Simulation summary

SrMoO3(HAsO4)·H2O (C2/c, no. 15)
functional: DFT-r2SCAN
energy above the ground-state hull: 44 meV atom⁻¹
E_coh: 4.66 eV atom⁻¹
density ρ: 3.79 g/cm³

CaWO4 (I41/a, no. 88), uniaxial [001] strain of +3%
functional: DFT-HSE06
minimum optical phonon frequency ω_min at the Γ point (imaginary modes negative): 78.48 cm-1

PaSeBr2 (P21/m, no. 11)
functional: r2SCAN+rVV10
centroid of the occupied Br 4p PDOS (E_VBM = 0): -3.51 eV

C13H13Cl2CuN3OS (P-1, no. 2)
functional: DFT-HSE06
maximum absolute site-projected moment within Cu spheres: 0.70 Bohr magnetons

MgIn4 (C2, no. 5)
functional: DFT-r2SCAN
average Bader volume per Mg atom: 8.1 Å3
average Bader volume per In atom: 30.4 Å3

BaCuScS3 (Cmcm, no. 63), hole-type charge carriers
functional: r2SCAN+SOC
remark: The undoped crystal's own electrons and holes change the coefficient by 10 μV/K or more up to 10¹⁸ per cm³ at 900 K, and the second set's often at heavier doping and lower temperature too. Those values hang on the gap, and on giving electrons and holes the same relaxation time. r2SCAN usually makes a gap too narrow. HSE06 gives these bands a gap of 1.76 eV
Seebeck coefficient S at T = 300 K and doping concentration 1e+18 cm⁻³: 488 uV/K
Seebeck coefficient S at T = 300 K and doping concentration 1e+19 cm⁻³: 294 uV/K
Seebeck coefficient S at T = 300 K and doping concentration 1e+20 cm⁻³: 131 uV/K
Seebeck coefficient S at T = 300 K and doping concentration 1e+21 cm⁻³: 55 uV/K

KCNSe (P21/c, no. 14), (010) face, 3.7 Å thin film
functional: HSE12
calculated electronic band gap: 4.76 eV

wurtzite-kesterite Cu2ZnSiS4
functional: DFT-r2SCAN
modulus of rigidity (G): 39 GPa
Young's modulus (Y): 101 GPa

Ti2InC (P63/mmc, no. 194)
functional: r2SCAN+D4
orientation-averaged shear modulus G: 108 GPa
polycrystalline elastic modulus E: 259 GPa
ν (polycrystalline): 0.194
C11: 311 GPa
C12: 71.9 GPa
C13: 59.0 GPa

Cs3HSe2O8 phase III
functional: DFT-HSE06
electronic part of the relative permittivity (ε_el): 2.47
refraction index: 1.57
Δn: 0.044
sub-bandgap reflectance: 0.049
electronic polarisability: 21.4 Å³ per formula unit

ordered HgTe0.8Se0.2 (R3m, no. 160)
functional: r2SCAN+rVV10
Hg–Se nearest-neighbor distance: 2.66 Å
Hg–Te nearest-neighbor distance: 2.81 Å

FrCl4F (C2/m, no. 12)
functional: r2SCAN+rVV10
energy above the ground-state hull: 73 meV atom⁻¹
density ρ: 3.21 g/cm³
SOC-corrected formation energy: -1.068 eV atom⁻¹

VIBr (P21/m, no. 11)
functional: r2SCAN+U+rVV10
energy above the ground-state hull: 13 meV atom⁻¹
density ρ: 4.84 g/cm³
SOC-corrected formation energy: -0.967 eV atom⁻¹

NbMo2SiC4 (P3m1, no. 156), P3m1 ordering, 30% unlike pairs
functional: DFT-PBEsol
formation energy from the elements: 0.29 eV atom⁻¹

hcp In (P63/mmc)
functional: DFT-r2SCAN
remark: without LO-TO splitting
maximum zone-center phonon frequency (no LO-TO splitting): 119 cm-1

Mg14ZnCoO16 (Pmmm, no. 47)
functional: r2SCAN+U
B_0: 170 GPa